Simulation summary

rubidium sodium titanium oxide (RbNaTiO3) [Cmcm] / r2SCAN / hole self-trapping energy 0.72 eV / STH level depth 2.24 eV
γ-AlO(OH) [Cmc2_1] / r2SCAN+rVV10 / hole self-trapping energy 0.70 eV / STH level depth 2.91 eV